DFT results

Zr5CoPb3 [P63/mcm]
functional: r2SCAN
unit cell volume: 393.5 Å³
number of atoms in the cell: 18
volume per atom: 21.86 Å³

RbK2TeH [P4/mmm]
functional: PET-MAD-S 1.6 (machine-learned potential)
unit cell volume: 158.2 Å³
number of formula units Z: 1
volume per atom: 31.63 Å³